DFT results

DFT (LDA) gives a substitutional niobium impurity at the tantalum site in a sheet of CS<sub>2</sub>Ta<sub>2</sub> (1 in 14) (remark: doubtful: it includes the strain energy of another functional's geometry) a ΔE<sub>sub</sub> of 0.04 eV.
DFT-r2SCAN gives a substitutional germanium impurity at the aluminum site (site 3 of 4) in ordered AlP<sub>0.5</sub>As<sub>0.5</sub> [R3] (1 in 16) a ΔE<sub>sub</sub> of 1.57 eV.
MS-PBEl predicts that Co substituting for Si (site 5 of 13) in Sn3Si13 [Cm] (1 in 26) (remark: doubtful: it includes the strain energy of another functional's geometry) has a ΔE<sub>sub</sub> of 1.82 eV.
DFT-HSE06 gives a substitutional molybdenum impurity at the chromium site in L12 CrNi<sub>3</sub> (1 in 8) (remark: doubtful) a ΔE<sub>sub</sub> of -0.80 eV.
DFT-r2SCAN gives Ag substituting for Au in AuGeAs2 [I-42d] (1 in 8) a ΔE<sub>sub</sub> of 0.25 eV.
DFT-r2SCAN predicts that a substitutional gallium impurity at the gold site (next to 10 Au and 2 Sc) in Au<sub>5</sub>Sc [P-62m] (1 in 30) has a ΔE<sub>sub</sub> of -0.23 eV.
r²SCAN+SOC gives a substitutional sodium impurity at the strontium site in AgLa<sub>2</sub>Sr [P4mm] (1 in 8) a ΔE<sub>sub</sub> of 0.46 eV.
PET-MAD-S 1.6 (machine-learned potential) predicts that a substitutional germanium impurity at the gallium site in GaIr<sub>4</sub>MgZn<sub>2</sub> [P4/mmm] (1 in 4) has a ΔE<sub>sub</sub> of 0.13 eV.
SevenNet-l3i5 (machine-learned potential) predicts that a substitutional chlorine impurity at the sulfur site in CdIn<sub>2</sub>S<sub>2</sub>Se<sub>2</sub> [C2] (1 in 10) has a ΔE<sub>sub</sub> of -0.56 eV.
DFT-r2SCAN gives Ag substituting for Hf in HfSi2 [C2/c] (1 in 10) a ΔE<sub>sub</sub> of 4.16 eV.
MS0 predicts that a substitutional phosphorus impurity at the carbon site (next to 4 Hf and 2 Zr) in C<sub>3</sub>HfZr<sub>2</sub> [I4/mmm] (1 in 15) (remark: doubtful: it includes the strain energy of another functional's geometry) has a ΔE<sub>sub</sub> of 0.02 eV.
PET-OMat-S (machine-learned potential) predicts that a substitutional gold impurity at the germanium site in rutile GeO<sub>2</sub> (1 in 8) has a ΔE<sub>sub</sub> of 6.20 eV.
DFT-PBEsol gives a substitutional zirconium impurity at the niobium site in beta-CNb<sub>2</sub> (1 in 18) a ΔE<sub>sub</sub> of 0.15 eV.
AM05 predicts that a substitutional aluminum impurity at the silicon site (site 3 of 6) in ordered Ge<sub>0.25</sub>Si<sub>0.75</sub> [P3m1] (1 in 24) (remark: doubtful: it includes the strain energy of another functional's geometry) has a ΔE<sub>sub</sub> of 0.88 eV.
DFT-PBEsol gives Cd substituting for Li in Rb2LiAs [Cmcm] (1 in 8) (remark: doubtful) a ΔE<sub>sub</sub> of 0.68 eV.
MACE-MPA-0 (machine-learned potential) predicts that As substituting for Si in V5Si3 [P63/mcm] (1 in 12) has a ΔE<sub>sub</sub> of 0.20 eV.
MACE-MPA-0+D3(BJ) (machine-learned potential) predicts that a substitutional carbon impurity at the nitrogen site in AlGaNSb [Cc] (1 in 8) has a ΔE<sub>sub</sub> of 1.89 eV.
DFT-HSE06 gives a substitutional tin impurity at the indium site in Co<sub>4</sub>InSe<sub>8</sub> [F-43m] (1 in 4) a ΔE<sub>sub</sub> of 0.20 eV.
rVV10 predicts that a substitutional sulfur impurity at the bromine site (site 1 of 2) in Br<sub>3</sub>FPdTl<sub>2</sub> [Amm2] (1 in 12) has a ΔE<sub>sub</sub> of 1.50 eV.
DFT-r2SCAN gives a substitutional zinc impurity at the copper site in Al<sub>5</sub>CuHf [P4/mmm] (1 in 4) a ΔE<sub>sub</sub> of 1.14 eV.
TM predicts that a substitutional zinc impurity at the indium site in Br<sub>6</sub>Fr<sub>2</sub>InSc [Fm-3m] (1 in 4) (remark: doubtful: it includes the strain energy of another functional's geometry) has a ΔE<sub>sub</sub> of 1.30 eV.
DFT-PBEsol gives a substitutional bismuth impurity at the titanium site in Hf<sub>2</sub>O<sub>8</sub>SiTi [I-4m2] (1 in 4) a ΔE<sub>sub</sub> of 8.10 eV.
DFT-HSE06 predicts that Be substituting for Zn in Zn2SiO4 [I-42d] (1 in 8) has a ΔE<sub>sub</sub> of -1.93 eV.
DFT-r2SCAN predicts that a substitutional zinc impurity at the aluminum site (site 2 of 3) in ordered In<sub>0.4</sub>Al<sub>0.6</sub>P [Cm] (1 in 9) has a ΔE<sub>sub</sub> of 1.64 eV.
vdW-DF3-opt2 gives Bi substituting for Se in Cu2HgGeS2Se2 [C2] (1 in 8) (remark: doubtful: it includes the strain energy of another functional's geometry) a ΔE<sub>sub</sub> of 1.28 eV.
DFT-HSE06 predicts that a substitutional tantalum impurity at the silver site in chalcopyrite AgInS<sub>2</sub> (1 in 10) (remark: doubtful: it includes the strain energy of another functional's geometry) has a ΔE<sub>sub</sub> of 2.83 eV.
DFT-r2SCAN predicts that a substitutional silicon impurity at the aluminum site in antiperovskite AlCSm<sub>3</sub> (1 in 8) has a ΔE<sub>sub</sub> of -0.72 eV.
DFT-PBEsol gives a substitutional zirconium impurity at the yttrium site in Al<sub>2</sub>Ni<sub>6</sub>Y<sub>3</sub> [Im-3m] (1 in 12) a ΔE<sub>sub</sub> of 0.02 eV.
PET-OMat-S (machine-learned potential) predicts that a substitutional arsenic impurity at the titanium site in AgTi<sub>2</sub> [I4/mmm] (1 in 18) has a ΔE<sub>sub</sub> of -0.75 eV.
DFT-PBEsol predicts that Si substituting for As in Pd7CuAs2 [I4/mmm] (1 in 6) (remark: doubtful: it relaxed to a cell whose proportions differ from the given one's by over 8%) has a ΔE<sub>sub</sub> of -1.01 eV.
DFT-HSE06 predicts that a substitutional tin impurity at the silicon site (site 2 of 3) in Ir<sub>3</sub>RuSi<sub>4</sub>Y<sub>2</sub> [P-4m2] (1 in 16) has a ΔE<sub>sub</sub> of 1.62 eV.
DFT-PBEsol predicts that a substitutional cadmium impurity at the gold site in AuCu<sub>4</sub>La [F-43m] (1 in 4) has a ΔE<sub>sub</sub> of 0.49 eV.